Calculated properties

hexagonal MoC(10-10) on cubic Li2S(111) was studied in r2SCAN+rVV10, where its shortest distance across equals 2.46 Å and its interface dipole equals 1.03 eV.
Within r2SCAN+rVV10, PSScSe3 (#2) is found to have a field gradient Vzz (Sc) of -1.78 ×10²¹ V/m², a field gradient's asymmetry (Sc) of 0.46, a quadrupole coupling size (Sc) of 9.45 MHz, a highest NQR line (Sc) of 1.98 MHz, a field gradient Vzz (P) of -1.45 ×10²¹ V/m² and a field gradient's asymmetry (P) of 0.24.
Within BEEF-vdW, intermetallic AgCu6 (#166) is found to have a density of states within about 0.2 eV of the Fermi level of 0.317 states/eV per atom.
Within r2SCAN with spin–orbit coupling, intermetallic HfFeAl (#189) is found to have a spin magnetisation of 0.07 T.